Computed values

[r²SCAN] Ba3Ga2Al4 (C2/m): energy above the ground-state hull = 44 meV/atom, cohesive energy (E_coh) = 3.27 eV atom⁻¹, DOS at E_F = 0.52 per eV per atom, Sommerfeld constant without mass enhancement = 11.07 mJ/(mol K²), crystal density = 4.19 g/cm3
[r²SCAN] SrNi5Sb3 (Cmcm, #63): energy above the ground-state hull = 7 meV/atom, cohesive energy (E_coh) = 4.00 eV atom⁻¹, DOS at E_F = 0.51 per eV per atom, Sommerfeld constant without mass enhancement = 10.89 mJ/(mol K²), crystal density = 7.75 g/cm3, ΔH_f (incl. SOC) = -0.365 eV atom⁻¹